* IrU2 (C2/m, No. 12): DFT-r2SCAN net magnetization 0.0 μ_B/atom
* Al2InPAs2 (Imm2, No. 44), P = 2 GPa: DFT-PBEsol lowest zone-centre optic mode frequency (negative when imaginary) 71.54 cm⁻¹, directionally averaged lattice thermal conductivity κ_L at 300 K 22.22 W m-1 K-1, orientation-averaged phonon thermal conductivity at 300 K for isotopically pure material 22.26 W m-1 K-1
* CdCaF4 (I4_1/amd, No. 141): r2SCAN+rVV10 energy separation to the next conduction band at the CBM 3.33 eV, minimum VB1–VB2 splitting over states near the VBM 0.00 eV, lowest hole effective mass in any crystal direction 2.85 mₑ, effective hole mass m_h* along the direction of largest mass 8.01 mₑ, depth of the highest opposite-spin valence state below the valence band maximum 0.00 eV, energy separation between the highest and second-highest valence bands at the VBM k-point 0.26 eV
* Al2YN3 (Cmc2_1, No. 36), holes: HSE06 + SOC (PF/τ)_max (300 K) 8.5 ×10¹⁰ W/(m K² s), (PF/τ)_max (600 K) 23 ×10¹⁰ W/(m K² s), (PF/τ)_max (900 K) 35 ×10¹⁰ W/(m K² s)
* Al2GeSe (I-42d, No. 122): DFT-HSE06 calculated E_g 1.8 eV
* K3ScB2O6 (P-3m1, No. 164): DFT-HSE06 calculated E_g 4.5 eV
* InCuCa (P-62m, No. 189): DFT-r2SCAN daylight transmission at 10 nm thickness 33 %, hyperbolic spectral bandwidth Δ(ħω) 0.00 eV, mean imaginary part of the interband dielectric function from 800 to 2500 nm 34
* RuWO4 (Cmmm, No. 65), (100) facet, slab thickness = 13.5 Å: DFT-PBEsol WF 5.6 eV